Formula; Space group; Theory; Density-of-states mass of the holes in HSE06 [mₑ]
BeIn2S4; Fd-3m, cubic; HSE06 with spin-orbit coupling where it matters, at 300 K; 10.33